DFT results

Boltzmann equation in the hybrid HSE06, with Cr's mass set to 69.7 gives β-chromium phosphate (temperature: 300, mass of: Cr, mass: 69.7) (remark: without scattering by spins) a HSE06 phonon thermal conductivity in the b direction at 300 K from Boltzmann transport theory with one element's mass artificially altered of 26.55 W/m-K and a c-axis lattice thermal conductivity κl at T = 300 K from Boltzmann transport with the HSE06 hybrid functional and a modified mass for one element of 24.78 W/m-K.